DFT results

formula; space group; case; theory; result
orthorhombic Cm4O3Br4; Pmm2; -; r2SCAN+rVV10; "Cm 6d orbital occupancy per atom 1.4; centre of the filled Cm 6d band with respect to the valence band maximum -4.80 eV; Cm 5f orbital occupancy per atom 7.1; centre of the filled Cm 5f band with respect to the valence band maximum -3.91 eV; per-atom electron population of the occupied O(2p) states 4.7; occupied O 2p band centre relative to the VBM -5.67 eV"
monoclinic InSeO3F; P21/m; As-for-O substitution (2-fold site), 1 of 12 replaced; PBEsol+D3; "total spin magnetic moment of the cell 1 μ_B; largest on-site spin moment 0.316 μ_B"